Computed values

crystal & space group & functional & electron effective mass along the b axis [m_e] & effective mass of electrons along the crystallographic c axis [m_e] & electron effective mass m* parallel to the reciprocal axis a* [m_e] \\
\hline
C10H10Br4 & P2_1/c, monoclinic & r2SCAN+rVV10 & 0.36 & 5.4 & 18 \\